Calculated properties

Tl2HgSnCl4 in C2/m, no. 12
functional: r2SCAN+rVV10
electric field gradient (EFG) V_zz at thallium nuclei: 4.85 ×10²¹ V/m²
electric field gradient (EFG) V_zz at tin nuclei: 3.89 ×10²¹ V/m²
Sn quadrupolar asymmetry parameter η_Q: 0.92

Ba2UCmO6 in Fm-3m
functional: r2SCAN+U
electric field gradient (EFG) V_zz at barium nuclei: 0.00 ×10²¹ V/m²
electric field gradient (EFG) V_zz at uranium nuclei: 0.00 ×10²¹ V/m²
V_zz at the Cm site: 0.00 ×10²¹ V/m²
electric field gradient (EFG) V_zz at oxygen nuclei: -1.83 ×10²¹ V/m²
O quadrupolar asymmetry parameter η_Q: 0.00
size of the O NMR quadrupolar coupling C_Q: 1.13 MHz

TaNbMoRh in P4mm, no. 99
functional: DFT (r2SCAN)
electric field gradient (EFG) V_zz at tantalum nuclei: 3.02 ×10²¹ V/m²
Ta quadrupolar asymmetry parameter η_Q: 0.00
size of the Ta NMR quadrupolar coupling C_Q: 231 MHz
highest Ta NQR frequency: 49.5 MHz
electric field gradient (EFG) V_zz at niobium nuclei: 1.38 ×10²¹ V/m²
Nb quadrupolar asymmetry parameter η_Q: 0.00

CeCdI6 in P-31m, no. 162
functional: r2SCAN+rVV10
electric field gradient (EFG) V_zz at cadmium nuclei: -1.43 ×10²¹ V/m²
Cd quadrupolar asymmetry parameter η_Q: 0.01
electric field gradient (EFG) V_zz at iodine nuclei: 21.6 ×10²¹ V/m²
I quadrupolar asymmetry parameter η_Q: 0.93
size of the I NMR quadrupolar coupling C_Q: 359 MHz
highest I NQR frequency: 96.2 MHz

AgGaSn2 in P4/mmm, no. 123
functional: DFT (r2SCAN)
electric field gradient (EFG) V_zz at tin nuclei: -1.23 ×10²¹ V/m²
Sn quadrupolar asymmetry parameter η_Q: 0.00

TiPtGa2 in P4/mmm
functional: DFT (r2SCAN)
electric field gradient (EFG) V_zz at titanium nuclei: 1.37 ×10²¹ V/m²
Ti quadrupolar asymmetry parameter η_Q: 0.00
size of the Ti NMR quadrupolar coupling C_Q: 8.19 MHz
highest Ti NQR frequency: 1.75 MHz
electric field gradient (EFG) V_zz at gallium nuclei: 5.89 ×10²¹ V/m²
Ga quadrupolar asymmetry parameter η_Q: 0.27

KAgCeBr6 in P-31c, no. 163
functional: r2SCAN+rVV10
electric field gradient (EFG) V_zz at potassium nuclei: -0.171 ×10²¹ V/m²
K quadrupolar asymmetry parameter η_Q: 0.00
size of the K NMR quadrupolar coupling C_Q: 0.249 MHz
highest K NQR frequency: 0.124 MHz
electric field gradient (EFG) V_zz at silver nuclei: 0.49 ×10²¹ V/m²
Ag quadrupolar asymmetry parameter η_Q: 0.00

Pd8Zn3P2 in Cmmm, no. 65
functional: DFT (r2SCAN)
electric field gradient (EFG) V_zz at phosphorus nuclei: 1.12 ×10²¹ V/m²
P quadrupolar asymmetry parameter η_Q: 0.42

Ba5Pd6Ge6 in Im-3m, no. 229
functional: DFT (r2SCAN)
electric field gradient (EFG) V_zz at palladium nuclei: -8.10 ×10²¹ V/m²
Pd quadrupolar asymmetry parameter η_Q: 0.00
size of the Pd NMR quadrupolar coupling C_Q: 129 MHz
highest Pd NQR frequency: 38.8 MHz
electric field gradient (EFG) V_zz at germanium nuclei: -2.91 ×10²¹ V/m²
Ge quadrupolar asymmetry parameter η_Q: 0.00

ZrVRu in Imma
functional: DFT (r2SCAN)
electric field gradient (EFG) V_zz at zirconium nuclei: 3.25 ×10²¹ V/m²
Zr quadrupolar asymmetry parameter η_Q: 0.36
size of the Zr NMR quadrupolar coupling C_Q: 13.8 MHz
highest Zr NQR frequency: 4.06 MHz
electric field gradient (EFG) V_zz at vanadium nuclei: 1.69 ×10²¹ V/m²
V quadrupolar asymmetry parameter η_Q: 0.42

Fe3TiO6 in P1, no. 1
functional: r2SCAN+U
electric field gradient (EFG) V_zz at titanium nuclei: 2.17 ×10²¹ V/m²
Ti quadrupolar asymmetry parameter η_Q: 0.29
size of the Ti NMR quadrupolar coupling C_Q: 12.9 MHz
highest Ti NQR frequency: 2.75 MHz

Cd2I3Br in Pmm2, no. 25
functional: r2SCAN+rVV10
electric field gradient (EFG) V_zz at bromine nuclei: -24.7 ×10²¹ V/m²
Br quadrupolar asymmetry parameter η_Q: 0.86
size of the Br NMR quadrupolar coupling C_Q: 184 MHz
highest Br NQR frequency: 103 MHz

Ba4AgAu3 in Pmm2, no. 25
functional: DFT (r2SCAN)
electric field gradient (EFG) V_zz at silver nuclei: 5.62 ×10²¹ V/m²
Ag quadrupolar asymmetry parameter η_Q: 0.44

KCuP2O6 in C2/c, no. 15
functional: DFT (r2SCAN)
electric field gradient (EFG) V_zz at potassium nuclei: -1.37 ×10²¹ V/m²
K quadrupolar asymmetry parameter η_Q: 0.02
size of the K NMR quadrupolar coupling C_Q: 2.00 MHz
highest K NQR frequency: 1.00 MHz
electric field gradient (EFG) V_zz at copper nuclei: -9.04 ×10²¹ V/m²
Cu quadrupolar asymmetry parameter η_Q: 0.18

Sr3Ga3Ge2NbO14 in P321, no. 150
functional: DFT (r2SCAN)
electric field gradient (EFG) V_zz at strontium nuclei: 3.83 ×10²¹ V/m²
Sr quadrupolar asymmetry parameter η_Q: 0.63
size of the Sr NMR quadrupolar coupling C_Q: 28.2 MHz
highest Sr NQR frequency: 4.55 MHz
electric field gradient (EFG) V_zz at gallium nuclei: -5.80 ×10²¹ V/m²
Ga quadrupolar asymmetry parameter η_Q: 0.03

ZnGaAl4 in Cmcm
functional: DFT (r2SCAN)
electric field gradient (EFG) V_zz at zinc nuclei: 1.20 ×10²¹ V/m²
Zn quadrupolar asymmetry parameter η_Q: 0.24
size of the Zn NMR quadrupolar coupling C_Q: 3.55 MHz
highest Zn NQR frequency: 1.05 MHz
electric field gradient (EFG) V_zz at gallium nuclei: -4.04 ×10²¹ V/m²
Ga quadrupolar asymmetry parameter η_Q: 0.31